Computed values

monoclinic Sr2GeS8O28 (space group P2_1/c) | r2SCAN meta-GGA | conventional cell volume: 1122 Å³ | number of atoms in the cell: 78
PbSe2 (space group Pnnm) | WC | conventional cell volume: 187.2 Å³ | number of atoms in the cell: 6 | volume per atom: 31.19 Å³
tetragonal Rh2BaSb2 (space group I4/mmm) | r2SCAN+rVV10 | conventional cell volume (Z = 2): 245.0 Å³
rhombohedral NaCs2H (space group R-3m) | r2SCAN+rVV10 | conventional cell volume (hexagonal axes, 12 atoms): 581.8 Å³